Simulation summary

PaHfCo2 in I4/mmm, No. 139 by DFT-r2SCAN -> volume of the conventional unit cell (Z = 2) 139.4 Å³, volume per atom 17.42 Å³
Ni2Au in I4/mmm, No. 139 by DFT-r2SCAN -> volume of the conventional unit cell (Z = 2) 77.58 Å³
Y2CrO6 in I-42m, No. 121 by DFT-r2SCAN -> volume of the conventional unit cell 243.4 Å³, number of atoms in the cell 18
Y3Ru2Au in P4/mmm by r2SCAN+rVV10 -> volume of the conventional unit cell 122.5 Å³, number of formula units Z 1, volume per atom 20.41 Å³
GeSn2SiO8 in P2/m, No. 10 by rigid-ion Morse (force field) -> volume of the conventional unit cell 124.3 Å³, number of atoms in the cell 12, volume per atom 10.36 Å³
MgPd2Ga in Fm-3m, No. 225 by DFT-r2SCAN -> volume of the conventional unit cell 238.2 Å³, number of formula units Z 4
TaMoSSe3 in P3m1 by r2SCAN+rVV10 -> volume of the conventional unit cell 124.6 Å³, number of atoms in the cell 6
ScRu2P2 in I4/mmm, No. 139 by PET-MAD-S 1.6 (machine-learned potential) -> volume of the conventional unit cell (Z = 2) 146.2 Å³
ZrNiRh2 in Pmmm, No. 47 by PET-OMat-S (machine-learned potential) -> volume of the conventional unit cell 58.94 Å³, number of atoms in the cell 4, volume per atom 14.74 Å³
FeMoO4Cl in P4/nmm, No. 129 by r2SCAN+U+rVV10 -> volume of the conventional unit cell 226.1 Å³, number of atoms in the cell 14
W2STe3 in P-3m1 by rev-vdW-DF2 -> volume of the conventional unit cell 280.9 Å³, number of formula units Z 2
Hg4Se3Te in R3m, No. 160 by CHGNet 0.3.0 (machine-learned potential) -> volume of the conventional unit cell (hexagonal axes) 773.3 Å³, number of formula units Z 3